First-principles data

[r2SCAN] V6AuGa (Pm-3): field gradient Vzz (V) = -1.20 ×10²¹ V/m², field gradient's asymmetry (V) = 0.42, quadrupole coupling size (V) = 1.50 MHz, highest NQR line (V) = 0.317 MHz, field gradient Vzz (Ga) = 0.89 ×10²¹ V/m², field gradient's asymmetry (Ga) = 0.00
[r2SCAN+rVV10] monoclinic InZnCsAs2 (C2/m): field gradient Vzz (Cs) = 7.39 ×10²¹ V/m², field gradient's asymmetry (Cs) = 0.63, quadrupole coupling size (Cs) = 0.613 MHz, highest NQR line (Cs) = 0.126 MHz, field gradient Vzz (Zn) = 4.39 ×10²¹ V/m², field gradient's asymmetry (Zn) = 0.45
[r2SCAN] orthorhombic Ga3PdLa2 (Fmmm): field gradient Vzz (Pd) = 19.1 ×10²¹ V/m², field gradient's asymmetry (Pd) = 0.06, quadrupole coupling size (Pd) = 304 MHz, highest NQR line (Pd) = 91.1 MHz
[r2SCAN] La2AgO (Cmcm): field gradient Vzz (Ag) = -10.6 ×10²¹ V/m², field gradient's asymmetry (Ag) = 0.48, field gradient Vzz (O) = 0.76 ×10²¹ V/m², field gradient's asymmetry (O) = 0.90, quadrupole coupling size (O) = 0.471 MHz, highest NQR line (O) = 0.127 MHz